Co1 Rh2 Ti3 (P4/mmm); HSE; conventional cell volume 85.95 Å³; number of atoms in the cell 6
Al2 Ti1 Zn1 (P4/mmm); r²SCAN; unit cell volume 60.16 Å³; number of atoms in the cell 4
Al7 Rh1 (P4/mmm); r²SCAN; unit cell volume (Z = 1) 121.1 Å³
Cu2 O4 Zr1 (P-1); r²SCAN; cell volume 89.18 Å³; number of formula units Z 1
C1 Hf2 Zr2 (P-3m1); r²SCAN; unit cell volume 95.92 Å³; number of formula units Z 1
Ti3InAl4N8 (P3m1); GGA-PBEsol; cell volume V 187.2 Å³; number of atoms in the cell 16
ordered Ta0.5Nb0.5Se4 (P422); PET-MAD-S 1.6 (machine-learned potential); unit cell volume 230.1 Å³; number of atoms in the cell 10
Nb1 Ru3 V1 W1 (P4mm); GGA-PBEsol; unit cell volume (Z = 1) 86.53 Å³
Ag1 Cl12 Ta2 (P-1); rVV10; unit cell volume 379.6 Å³; number of atoms in the cell 15
Ag1 Y6 Zn1 (I4/mmm); MACE-MPA-0 (machine-learned potential); unit cell volume 452.5 Å³; number of atoms in the cell 16
sodium orthoantimonate (P-43n); PW91; unit cell volume (16 atoms) 254.7 Å³; volume per atom 15.92 Å³
Cd3 Hg1 S2 Se1 Te1 (Cm); LDA; unit cell volume (16 atoms) 426.2 Å³